Simulation summary

r2SCAN+rVV10 run on Ta5Co (C2/m) finished: atomic volume = 16.5 A^3/atom
r²SCAN run on LaY2ScS4 (P2/m) finished: visible transmittance T_vis at a film thickness of 10 nm = 76 %, hyperbolic window width = 0.00 eV, interband ε2 averaged over 800–2500 nm = 4.3
r2SCAN with HSE06 band edges run on Ba2Ga6O11 (Pnnm), interstitial O (remark: further charges may be stable) finished: ZPL position for hole capture by a center of charge -2 = 2.40 eV
r²SCAN run on orthorhombic CdZnSeS (No. 31) finished: bulk modulus = 62 GPa
r²SCAN run on trigonal praseodymium aluminum silicide PrAl2Si2 (No. 164) finished: reflection dip wavelength λ_dip = 660 nm, R at the reflectance dip = 43 %
r²SCAN run on rhombohedral bismuth indium oxide BiInO3 (No. 161) finished: E_hull = 31 meV atom⁻¹, cohesive energy = 4.18 eV per atom, mass per unit volume = 8.52 g cm⁻³, energy of formation including the spin-orbit interaction = -1.443 eV per atom
GW (G0W0 from PBE) run on tetragonal Sr2AgCuS2F2 (No. 115) finished: strong-absorption onset (α = 10 μm⁻¹) = 3.865 eV, 589 nm reflectivity = 16.49 %, index of refraction at 589 nm = 2.368, absorption index k at 589 nm = 0.010, index of refraction at 193 nm = 2.107, absorption index k at 193 nm = 1.466
PET-OMAD-S+D3(BJ) (machine-learned potential) run on AgCuMgSiS4 (I-4) finished: elastic tensor component C44 = 31.23 GPa, Hill-averaged Poisson ratio = 0.386, longitudinal wave speed cL in a polycrystal = 5.294 km/s, speed of sound (shear waves, polycrystal) = 2.284 km/s, Debye temperature derived from elastic moduli = 288.1 K
HSE run on orthorhombic nickel phosphide Ni3P(0 0 1) slab (No. 63), 16.4 Å film finished: electronic DOS in a window of about ±0.2 eV centered on the Fermi energy = 0.350 states/eV per atom
HSE run on orthorhombic Ag2CdSnSe2S2 (No. 42), vacancy on the Sn sublattice finished: charge-state transition level (2+/1+) referenced to the VBM = 0.44 eV, charge-state transition level (2+/1+) under the CBM = 0.47 eV, charge-state transition level (1+/0) referenced to the VBM = 0.76 eV, charge-state transition level (1+/0) under the CBM = 0.15 eV
r²SCAN run on CoU2S5 (C2/c) finished: avg. Bader vol. (Co) = 10.7 Å^3, avg. Bader vol. (U) = 18.4 Å^3, avg. Bader vol. (S) = 22.1 Å^3
PBEsol+DMFT run on rhombohedral iron selenide Fe2Se3 (No. 167) finished: max. long-lived d moment (PM state) = 0.576 Bohr magnetons, highest instantaneous on-site magnetic moment of the d electrons = 1.794 Bohr magnetons, QP mass enhancement = 1.661